Calculated properties

crystal; space group; theory; result
Cu3Se2; R32; r²SCAN; unit cell volume (hexagonal axes, Z = 3) 252.1 Å³
AgZn2WO6; C2/m; r²SCAN; conventional cell volume (Z = 2) 242.8 Å³
Zr3P2S3; P-62m; PET-OMAD-S (machine-learned potential); "unit cell volume (Z = 1) 153.1 Å³; volume per atom 19.13 Å³"
La3Mg7Ir4; C2/m; GGA-PBEsol; "unit cell volume 590.5 Å³; number of formula units Z 2"
BaZnTiF7; P21/c; r²SCAN+U; "cell volume V 536.8 Å³; number of atoms in the cell 40; volume per atom 13.42 Å³"
CaZn2N2; P-3m1; HSE; volume of the unit cell (5 atoms) 61.65 Å³
RbI (rubidium iodide); F-43m; r²SCAN; "unit cell volume 571.6 Å³; number of atoms in the cell 8; volume per atom 71.45 Å³"
Al8CO4N4; P3; r²SCAN; "unit cell volume (17 atoms) 189.0 Å³; volume per atom 11.12 Å³"
MgSnO3; C2/m; GGA-PBEsol; unit cell volume (Z = 4) 237.1 Å³
IrPtCoAl3; P4mm; GGA-PBEsol; "volume of the unit cell 78.57 Å³; number of atoms in the cell 6"
Hf5Pb2B8; P-6m2; r²SCAN; "unit-cell volume (Z = 1) 197.6 Å³; volume per atom 13.17 Å³"
CsMgBr3 (cesium magnesium bromide); Pm-3m; r²SCAN+rVV10; "unit-cell volume 152.8 Å³; number of atoms in the cell 5"
Cu3AuSn2; P-3m1; HISS; unit cell volume (6 atoms) 100.2 Å³
Ca2Pd5As2; P4/mmm; r²SCAN; "cell volume (9 atoms) 162.3 Å³; volume per atom 18.03 Å³"
K2TaPO6; Fm-3m; GGA-PBEsol; "conventional cell volume 419.8 Å³; number of atoms in the cell 40"
Co4OF6; Ccce; PBE+U; "unit cell volume 488.8 Å³; number of formula units Z 4"